Simulation summary

formula & symmetry & method & remark & result \\
\hline
tetragonal SnIF & P4/nmm, tetragonal & r2SCAN+rVV10 & - & cell volume V 152.2 Å³; number of atoms in the cell 6 \\
tetragonal magnesium mercury selenide MgHg$_4$Se$_5$ & I$\bar{4}$m2, tetragonal & DFT (PBE) & - & unit cell volume 606.5 Å³; number of atoms in the cell 20; volume per atom 30.33 Å³ \\
HfPb & Pm-3m & PET-OMat-S (machine-learned potential) & - & cell volume V (2 atoms) 47.94 Å³ \\
cubic Sc-Pt-Ga compound Sc$_4$PtGa$_3$ & Im$\bar{3}$m, cubic & DFT (r2SCAN) & - & volume of the unit cell (Z = 2) 295.0 Å³; volume per atom 18.44 Å³ \\
NiFe & P4mm & EAM (force field) & - & volume of the unit cell (Z = 4) 84.07 Å³ \\
FeCoB2 & Pmn21 & DFT (r2SCAN) & - & cell volume V (Z = 2) 62.64 Å³; volume per atom 7.830 Å³ \\
B2 plutonium monosulphide & - & hybrid DFT (HSE06) & - & cell volume V (Z = 1) 41.86 Å³ \\
monoclinic lead tin sulfide PbSnS$_2$ & Cm, monoclinic & vdW-DF-cx & doubtful & unit cell volume (Z = 4) 408.4 Å³ \\